Calculated properties

PBEsol run on epsilon carbide (Fe₃C) finished: current weighted mean free path at 300 K = 5.2 nm, currents spin polarisation towards the majority = 59 %
PBEsol run on antiperovskite Co₃CuN finished: current weighted mean free path at 300 K = 5.0 nm, currents spin polarisation towards the majority = 52 %